DFT results

## calcium magnesium rhodium nitride CaMgRh<sub>2</sub>N<sub>2</sub> (P4/mmm)
DFT-PBEsol results
remark: doubtful: the cell and its end members may not have kept one structure
E<sub>mix</sub> (ref. CaRhN and MgRhN, both P4/mmm): 77.94 meV atom⁻¹